Calculated properties

Formula & Space group & Case & Method & Remark & Result & observed \\
\hline
orthorhombic Ti$_3$Pd$_2$Al$_3$ & Immm & - & r2SCAN meta-GGA & - & computed band gap E$_g$ 0.0 eV & - \\
SrCdB2O5 & C2/c & - & r2SCAN meta-GGA & - & 4d-projected electron count per Cd site in the occupied bands 9.9; centre of gravity of the occupied Cd 4d states with respect to the top of the valence band -6.06 eV; 2p-projected electron count per B site in the occupied bands 1.1; centre of gravity of the occupied B 2p states with respect to the top of the valence band -4.53 eV; 2p-projected electron count per O site in the occupied bands 5.1; centre of gravity of the occupied O 2p states with respect to the top of the valence band -2.71 eV & - \\
monoclinic VTe$_2$ & C2/m & - & r2SCAN with spin–orbit coupling & - & μ₀M_spin 0.21 T & - \\
orthorhombic AlGa$_2$B$_2$P$_5$ & Imm2 & - & DFT-LDA & - & computed band gap E$_g$ 0.3 eV & - \\
triclinic Bi$_3$SbO$_7$ & P-1 & F dopant on an O site, 2i position, fractional coordinates 0.47, 0.38, 0.18 & HSE06 hybrid DFT & - & (+/-) defect level above the top of the valence band 2.96 eV; (+/-) defect level below the bottom of the conduction band 0.57 eV & - \\
MnFeIrSi & P4/nmm & - & r2SCAN meta-GGA & the magnetic order is undecided & largest local moment 3.22 μ_B; saturation magnetic polarisation J$_s$ 0.00 T; absolute DOS spin polarization at E$_F$ 0.00 %; E(lowest non-FM order) − E(FM) -2 meV per magnetic atom & - \\
rhombohedral Li$_2$CdPbBr$_6$ & R3 & - & PET-OMat-S (machine-learned potential) & - & bulk elastic modulus 22 GPa & - \\
orthorhombic Co$_6$Al$_5$Si & Cmmm & - & r2SCAN meta-GGA & - & heat of formation -0.5 eV atom⁻¹ & - \\
Na2HgNiF6 & P21/c & - & r2SCAN+U & - & avg. spin mag. moment per Ni (own + induced) 2 μ_B & - \\
tetragonal Zr$_3$SiO$_8$ & I-42m & O self-interstitial & HSE06 hybrid DFT & - & (2+/+) defect level below the bottom of the conduction band 5.62 eV; (+/0) defect level above the top of the valence band 1.11 eV; (+/0) defect level below the bottom of the conduction band 4.54 eV; (0/2-) defect level above the top of the valence band 2.59 eV; (0/2-) defect level below the bottom of the conduction band 3.07 eV & - \\
Nb3PTe3 & P63/m & - & r2SCAN meta-GGA & - & mean imaginary dielectric constant ε₂ due to interband transitions at wavelengths of 800 to 2500 nm 27 & - \\
cubic GaSb (110)/cuprite Cu$_2$O (110) heterojunction, fit 2 & - & - & r2SCAN+rVV10 with HSE06 band edges & - & valence band offset of GaSb with respect to Cu$_2$O 0.855 eV; conduction band offset of GaSb with respect to Cu$_2$O -0.483 eV & - \\
ordered zincblende InGaAs$_2$ & - & interstitial Cr ($\mathrm{Cr_{i}}$) diffusion, 1+ charge state, unpaired electrons: 5 & HSE06 hybrid DFT & - & E$_m$ in the (0 0 1) plane 0.42 eV & - \\
tetragonal MgNi$_7$P$_2$ & I4/mmm & - & r2SCAN meta-GGA & - & bulk elastic modulus 178 GPa & - \\
monoclinic Cu$_6$Zn$_2$Si & C2/m & - & r2SCAN meta-GGA & - & heat of formation -0.1 eV atom⁻¹ & - \\
hexagonal Sr$_4$Nb$_2$O$_9$ & P6$_3$/m & - & r2SCAN meta-GGA & - & shear elastic modulus 43.3 GPa; modulus of elasticity in tension 113 GPa; Poisson's ratio ν 0.30; D$_{calc}$ 4.80 g/cm3; bulk modulus 90.0 GPa; elastic anisotropy (universal index) 0.19 & - \\
monoclinic Sr$_4$Y$_3$Sc$_5$O$_{16}$ & Pm & - & r2SCAN+D3(BJ)-ATM & doubtful: it includes the strain energy of another functional's geometry & heat of formation -3.7 eV atom⁻¹ & - \\
MgO & Fm-3m & - & GGA-PBE & - & elastic stiffness constant C$_{33}$ 268 GPa; elastic stiffness constant C$_{44}$ 141 GPa; elastic stiffness constant C$_{66}$ 141 GPa & C44 148 GPa (single crystal, 298 K, adiabatic) \\
ZrPd7Sn2 & I4/mmm & - & r2SCAN meta-GGA & - & 4d-projected electron count per Zr site in the occupied bands 2.7; occupied Zr 4d band centre relative to E$_F$ -3.31 eV; 4d-projected electron count per Pd site in the occupied bands 9.3; occupied Pd 4d band centre relative to E$_F$ -3.22 eV; 5s-projected electron count per Sn site in the occupied bands 1.4; occupied Sn 5s band centre relative to E$_F$ -7.83 eV & - \\
orthorhombic TaVPd$_4$ & Pmmm & - & r2SCAN meta-GGA & - & avg. spin mag. moment per V (own + induced) 1.79 μ_B & - \\
tetragonal ZnTa$_2$O$_6$ & P4$_2$/mnm & N dopant on an O site, 4f site at (0.31, 0.31, 0), at the chemical potential limit giving the lowest defect formation energy & r2SCAN with HSE06 band edges & - & energy of defect formation with the Fermi level at the gap centre 1.73 eV & - \\
Fe$_{72}$Cr$_6$Si$_6$B$_{16}$ metallic glass (at.%) & - & - & r2SCAN meta-GGA & a learned potential made the glass & material density 7.12 g/cm3 & - \\
C12H16Cl6N2O3 & P2/c & - & r2SCAN+rVV10 & - & heat of formation -0.4 eV atom⁻¹ & - \\
monoclinic Ag$_4$C$_4$N$_4$Te$_3$S & Pm & (001)-plane biaxial strain: +4.5%, cell clamped out of plane & Hartree-Fock & - & optical transition energy (median) 13.04 eV & - \\
orthorhombic Mg$_8$AuSn$_2$ & Immm & - & r2SCAN meta-GGA & - & ε′(633 nm) -14; imaginary part of the dielectric constant at a wavelength of 633 nm 48 & - \\
monoclinic Y$_4$NiPd & C2/c & - & r2SCAN meta-GGA & - & intraband plasma frequency 2.15 eV; root-mean-square Fermi velocity 2.08 ×10⁵ m/s; ρλ 24.2 ×10⁻¹⁶ Ω m²; lowest plasma frequency ω$_p$ 1.87 eV; largest intraband plasma frequency 2.45 eV; product of bulk resistivity and mean free path (ρ$_{0λ}$) along the optimal axis 18.6 ×10⁻¹⁶ Ω m² & - \\
ScAlN2 & P2/m & - & GGA-PBEsol & - & arithmetic mean of the Voigt and Reuss shear moduli 162.8 GPa; isotropic Young's modulus in the Voigt–Reuss–Hill (VRH) scheme 394.2 GPa; Poisson's ratio (Hill) 0.211; speed of sound (longitudinal, polycrystalline) 10.25 km s⁻¹; polycrystalline transverse sound velocity 6.207 km s⁻¹ & - \\
orthorhombic Ba$_2$SrAl$_2$Sn$_2$ & Immm & - & r2SCAN meta-GGA & - & V$_{zz}$ at the Ba nucleus 1.75 ×10²¹ V/m²; Ba quadrupolar asymmetry parameter η$_Q$ 0.46; Ba quadrupolar coupling magnitude 9.98 MHz; Ba NQR frequency ν$_{NQR}$ (highest line) 5.16 MHz; V$_{zz}$ at the Sr nucleus -1.39 ×10²¹ V/m²; Sr quadrupolar asymmetry parameter η$_Q$ 0.91 & - \\
tetragonal TiNiGe & P4/nmm & Nb dopant on a Ti site, 1 out of 8 & r2SCAN meta-GGA & - & near-Fermi-level density of states (DOS, window half-width ≈ 0.4 eV) 0.558 states/eV per atom & - \\
tetragonal In$_{15}$GaSn$_4$ & P4/mmm & - & r2SCAN meta-GGA & - & In 5s projected DOS at the Fermi level (states/eV per In atom) 0.12; In 5p projected DOS at the Fermi level (states/eV per In atom) 0.22; Ga 4s projected DOS at the Fermi level (states/eV per Ga atom) 0.091; Ga 4p projected DOS at the Fermi level (states/eV per Ga atom) 0.27; Sn 5s projected DOS at the Fermi level (states/eV per Sn atom) 0.073; Sn 5p projected DOS at the Fermi level (states/eV per Sn atom) 0.39 & - \\
Sc4InSbN2 & P-6m2 & - & r2SCAN meta-GGA & - & product of resistivity and electron mean free path along the least favourable axis 42.1 ×10⁻¹⁶ Ω m² & - \\
Y2PdPtGa4 & Amm2 & - & r2SCAN meta-GGA & - & Y 4d projected DOS at the Fermi level (states/eV per Y atom) 0.61; Pd 4d projected DOS at the Fermi level (states/eV per Pd atom) 0.16; Pt 5d projected DOS at the Fermi level (states/eV per Pt atom) 0.20; Ga 4s projected DOS at the Fermi level (states/eV per Ga atom) 0.027; Ga 4p projected DOS at the Fermi level (states/eV per Ga atom) 0.26 & - \\